MgNiMn3O8 (R-3m, no. 166) was studied in Boltzmann equation in r2SCAN+U (remark: without scattering by spins), where its κ_L,max/κ_L,min at room temperature from the r²SCAN+U phonon BTE equals 2.22, its minimum over directions of the lattice thermal conductivity κ_l at room temperature from Boltzmann transport using r2SCAN with a Hubbard U correction equals 10.28 W m-1 K-1 and its mean phonon thermal conductivity κ_ph at room temperature calculated using r2SCAN with a Hubbard U correction equals 18.64 W m-1 K-1.